Computed values

monoclinic IrAg2Cu3 [P2/m, no. 10] was studied in SCAN+rVV10, where its formation energy equals 0.20 eV/atom.
Within DFT-r2SCAN, rhombohedral Pb4Se3Te [R3m, no. 160] is found to have a formation energy of -0.44 eV/atom.